Calculations on Zn₂TiF₈ (C2/m) with DFT (r2SCAN) yield a strongest IR peak position of 559 cm⁻¹, an integrated IR intensity (strongest peak) of 1016 km/mol, an IR intensity summed over all modes of 4364 km/mol and an ωLO,max of 704 cm⁻¹.

Calculations on CaMo₂O₄ (Pnma) with r2SCAN+U and HSE06 yield a strongest IR peak position of 442 cm⁻¹, an integrated IR intensity (strongest peak) of 929 km/mol, an IR intensity summed over all modes of 5011 km/mol and an ωLO,max of 712 cm⁻¹.

Calculations on strontium pyrovanadate (P-1) with DFT (r2SCAN) yield a strongest IR peak position of 800 cm⁻¹, an integrated IR intensity (strongest peak) of 1412 km/mol, an IR intensity summed over all modes of 8927 km/mol and an ωLO,max of 987 cm⁻¹.

With DFT (r2SCAN), we obtain for silver aluminium sulfide (Pna2₁) a strongest IR peak position of 444 cm⁻¹, an integrated IR intensity (strongest peak) of 398 km/mol, an IR intensity summed over all modes of 1470 km/mol and an ωLO,max of 496 cm⁻¹.

With r2SCAN+rVV10 and r2SCAN, we obtain for MgInGaTe4 (I-4) a strongest IR peak position of 239 cm⁻¹, an integrated IR intensity (strongest peak) of 425 km/mol, an IR intensity summed over all modes of 1288 km/mol and an ωLO,max of 267 cm⁻¹.

With r2SCAN+rVV10 and r2SCAN, we obtain for Sc₂TeSe₂ (Immm) a strongest IR peak position of 188 cm⁻¹, an integrated IR intensity (strongest peak) of 1196 km/mol, an IR intensity summed over all modes of 3264 km/mol and an ωLO,max of 312 cm⁻¹.

With r2SCAN+U and HSE06, we obtain for Na₂Mn(SO₄)₂·4H₂O (P2₁/c) a strongest IR peak position of 3472 cm⁻¹, an integrated IR intensity (strongest peak) of 2604 km/mol, an IR intensity summed over all modes of 19306 km/mol and an ωLO,max of 3528 cm⁻¹.

Calculations on Li₂MgSi (P-43m) with DFT (r2SCAN) yield a strongest IR peak position of 225 cm⁻¹, an integrated IR intensity (strongest peak) of 2200 km/mol, an IR intensity summed over all modes of 2408 km/mol and an ωLO,max of 425 cm⁻¹.

With PBEsol+U, we obtain for Ru₂O₃F₃ (R-3) a strongest IR peak position of 742 cm⁻¹, an integrated IR intensity (strongest peak) of 3298 km/mol, an IR intensity summed over all modes of 9740 km/mol and an ωLO,max of 870 cm⁻¹.

With DFT (r2SCAN), we obtain for MgTiNi₂Bi₂ (I-42d) a strongest IR peak position of 232 cm⁻¹, an integrated IR intensity (strongest peak) of 625 km/mol, an IR intensity summed over all modes of 1915 km/mol and an ωLO,max of 258 cm⁻¹.

Calculations on MgNi₂O₄ (I4₁/a) with PBEsol+U yield a strongest IR peak position of 552 cm⁻¹, an integrated IR intensity (strongest peak) of 792 km/mol, an IR intensity summed over all modes of 3125 km/mol and an ωLO,max of 670 cm⁻¹.

With DFT (r2SCAN), we obtain for tetragonal scheelite BVO a strongest IR peak position of 704 cm⁻¹, an integrated IR intensity (strongest peak) of 5230 km/mol, an IR intensity summed over all modes of 9478 km/mol and an ωLO,max of 887 cm⁻¹.

With r2SCAN+rVV10 and r2SCAN, we obtain for barium triflate (C2/c) a strongest IR peak position of 1195 cm⁻¹, an integrated IR intensity (strongest peak) of 1071 km/mol, an IR intensity summed over all modes of 6320 km/mol and an ωLO,max of 1337 cm⁻¹.

With r2SCAN+rVV10 and r2SCAN, we obtain for rubidium tetrachlorocadmate (I4/mmm) a strongest IR peak position of 272 cm⁻¹, an integrated IR intensity (strongest peak) of 227 km/mol, an IR intensity summed over all modes of 807 km/mol and an ωLO,max of 293 cm⁻¹.

Calculations on BaCuSi2O6 (I4/mmm) with r2SCAN and HSE06 yield a strongest IR peak position of 1093 cm⁻¹, an integrated IR intensity (strongest peak) of 1898 km/mol, an IR intensity summed over all modes of 6704 km/mol and an ωLO,max of 1165 cm⁻¹.

With r2SCAN+rVV10 and r2SCAN, we obtain for InGaCl4 (Pnma) a strongest IR peak position of 357 cm⁻¹, an integrated IR intensity (strongest peak) of 225 km/mol, an IR intensity summed over all modes of 907 km/mol and an ωLO,max of 396 cm⁻¹.

Calculations on WMo2Se6 (P-6m2) with r2SCAN+rVV10 and r2SCAN yield a strongest IR peak position of 287 cm⁻¹, an integrated IR intensity (strongest peak) of 170 km/mol, an IR intensity summed over all modes of 211 km/mol and an ωLO,max of 355 cm⁻¹.

With r2SCAN and PBEsol+U, we obtain for Sr2FeCrAsO3 (P4/nmm) a strongest IR peak position of 379 cm⁻¹, an integrated IR intensity (strongest peak) of 1520 km/mol, an IR intensity summed over all modes of 5832 km/mol and an ωLO,max of 693 cm⁻¹.

Calculations on Tl₃VSe₄ (I-43m) with r2SCAN+rVV10 and r2SCAN yield a strongest IR peak position of 66 cm⁻¹, an integrated IR intensity (strongest peak) of 693 km/mol, an IR intensity summed over all modes of 1084 km/mol and an ωLO,max of 381 cm⁻¹.

Calculations on Ca₅In₂Sb₆ (Pbam) with r2SCAN+rVV10 and r2SCAN yield a strongest IR peak position of 164 cm⁻¹, an integrated IR intensity (strongest peak) of 984 km/mol, an IR intensity summed over all modes of 3402 km/mol and an ωLO,max of 223 cm⁻¹.

With r2SCAN+rVV10 and r2SCAN, we obtain for Sr₄GeP₄ (P4₂/nmc) a strongest IR peak position of 312 cm⁻¹, an integrated IR intensity (strongest peak) of 1381 km/mol, an IR intensity summed over all modes of 4568 km/mol and an ωLO,max of 352 cm⁻¹.

With DFT (r2SCAN), we obtain for Rb2Cd(SeO3)2 (R-3m) a strongest IR peak position of 722 cm⁻¹, an integrated IR intensity (strongest peak) of 2953 km/mol, an IR intensity summed over all modes of 4430 km/mol and an ωLO,max of 814 cm⁻¹.

With DFT (r2SCAN), we obtain for Hf2N2S (Immm) a strongest IR peak position of 426 cm⁻¹, an integrated IR intensity (strongest peak) of 3830 km/mol, an IR intensity summed over all modes of 8821 km/mol and an ωLO,max of 725 cm⁻¹.

Calculations on K₃WO(SH)S₃ (Pmn2₁) with r2SCAN+rVV10 and r2SCAN yield a strongest IR peak position of 892 cm⁻¹, an integrated IR intensity (strongest peak) of 429 km/mol, an IR intensity summed over all modes of 1899 km/mol and an ωLO,max of 2634 cm⁻¹.

Calculations on Sr3Ta6Si4O26 (P-62m) with DFT (r2SCAN) yield a strongest IR peak position of 756 cm⁻¹, an integrated IR intensity (strongest peak) of 11310 km/mol, an IR intensity summed over all modes of 57691 km/mol and an ωLO,max of 1199 cm⁻¹.

With DFT (r2SCAN), we obtain for palladium dioxide (Pnnm) a strongest IR peak position of 647 cm⁻¹, an integrated IR intensity (strongest peak) of 367 km/mol, an IR intensity summed over all modes of 1087 km/mol and an ωLO,max of 694 cm⁻¹.

Calculations on Ba2Mg2As3 (C2/m) with r2SCAN+rVV10 and r2SCAN yield a strongest IR peak position of 240 cm⁻¹, an integrated IR intensity (strongest peak) of 391 km/mol, an IR intensity summed over all modes of 1995 km/mol and an ωLO,max of 306 cm⁻¹.

With DFT (r2SCAN), we obtain for LaInS3 (Pnma) a strongest IR peak position of 163 cm⁻¹, an integrated IR intensity (strongest peak) of 660 km/mol, an IR intensity summed over all modes of 2858 km/mol and an ωLO,max of 324 cm⁻¹.

Calculations on CdI2-type germanium diiodide (P-3m1) with r2SCAN+rVV10 and r2SCAN yield a strongest IR peak position of 60 cm⁻¹, an integrated IR intensity (strongest peak) of 794 km/mol, an IR intensity summed over all modes of 845 km/mol and an ωLO,max of 188 cm⁻¹.

With DFT (r2SCAN), we obtain for K2LiAlP2 (Ibam) a strongest IR peak position of 325 cm⁻¹, an integrated IR intensity (strongest peak) of 1001 km/mol, an IR intensity summed over all modes of 2270 km/mol and an ωLO,max of 435 cm⁻¹.

With r2SCAN+U and HSE06, we obtain for BaVF₅ (P2₁2₁2₁) a strongest IR peak position of 519 cm⁻¹, an integrated IR intensity (strongest peak) of 495 km/mol, an IR intensity summed over all modes of 2018 km/mol and an ωLO,max of 635 cm⁻¹.

With DFT (r2SCAN), we obtain for beta-niobium oxynitride a strongest IR peak position of 431 cm⁻¹, an integrated IR intensity (strongest peak) of 1270 km/mol, an IR intensity summed over all modes of 6417 km/mol and an ωLO,max of 805 cm⁻¹.